Simulation summary

PET-OMat-S (machine-learned potential) run on Hf2MnVPt4 (Cmmm, #65) finished: volume of the unit cell = 256.8 Å³, number of formula units Z = 2
MS2 run on CsCl-type HfRu finished: volume of the unit cell (2 atoms) = 33.19 Å³, volume per atom = 16.59 Å³
PET-MAD-S 1.6 (machine-learned potential) run on Ga2NAs (P3m1, #156) finished: volume of the unit cell (Z = 1) = 66.74 Å³
RPBE run on Na6Si3OS8 (P21/c, #14) finished: volume of the unit cell (Z = 4) = 1756 Å³
r2SCAN meta-GGA run on PrFeSi2 (P21/m) finished: volume of the unit cell = 143.0 Å³, number of atoms in the cell = 8
rSCAN run on HfAg (P4/nmm, #129) finished: volume of the unit cell (Z = 2) = 76.77 Å³
PET-OMat-S (machine-learned potential) run on In3Al2AsSb4 (R3m) finished: volume of the unit cell (hexagonal axes) = 975.4 Å³, number of formula units Z = 3
r2SCAN meta-GGA run on Ag2HgSiTe2Se2 (Pc) finished: volume of the unit cell = 456.2 Å³, number of formula units Z = 2
r²SCAN+rVV10 run on CuSn2Bi3 (P3, #143) finished: volume of the unit cell (Z = 12) = 2239 Å³
r2SCAN meta-GGA run on Na2Pt3In (R-3m, #166) finished: volume of the unit cell (hexagonal axes) = 341.1 Å³, number of atoms in the cell = 18
MS2 run on rock-salt yttrium monosulfide (Fm-3m, #225) finished: volume of the unit cell = 167.4 Å³, number of atoms in the cell = 8
r²SCAN+SOC run on ordered ScAs0.125P0.375Sb0.5 (I4/mmm, #139) finished: volume of the unit cell (32 atoms) = 717.6 Å³
r²SCAN+rVV10 run on Bi2MgTe4 (R-3m, #166) finished: volume of the unit cell (hexagonal axes) = 684.2 Å³, number of atoms in the cell = 21
r2SCAN meta-GGA run on GeNS (Pbcn) finished: volume of the unit cell = 400.6 Å³, number of formula units Z = 8
PET-OMAD-S (machine-learned potential) run on Ba4PI5 (Immm, #71) finished: volume of the unit cell (20 atoms) = 886.6 Å³, volume per atom = 44.33 Å³
HSE06+D3 run on Sr2Ge (Pnma) finished: volume of the unit cell = 379.2 Å³, number of formula units Z = 4, volume per atom = 31.60 Å³
DFT (PBEsol) run on TiRu (P4/nmm) finished: volume of the unit cell (Z = 2) = 58.10 Å³
HSE03+SOC run on RuGa2Al6 (P-62m, #189) finished: volume of the unit cell (9 atoms) = 144.0 Å³, volume per atom = 16.00 Å³
rVV10 run on Ti3WSSe7 (Pm, #6) finished: volume of the unit cell (12 atoms) = 264.7 Å³
PET-OMat-S (machine-learned potential) run on FePtNi2 (R-3m, #166) finished: volume of the unit cell (hexagonal axes, Z = 3) = 150.4 Å³, volume per atom = 12.53 Å³
DFT (PBE) run on Ba2ZrTiO6 (P4/mmm, #123) finished: volume of the unit cell = 142.0 Å³, number of formula units Z = 1
r2SCAN meta-GGA run on AlB2-type yttrium diboride finished: volume of the unit cell = 36.36 Å³, number of atoms in the cell = 3
r2SCAN meta-GGA run on Ni2Cu4In7Sn (Pm, #6) finished: volume of the unit cell (Z = 1) = 270.3 Å³, volume per atom = 19.31 Å³
SevenNet-0 (machine-learned potential) run on Al2GaPO7 (Cm, #8) finished: volume of the unit cell = 236.8 Å³, number of formula units Z = 2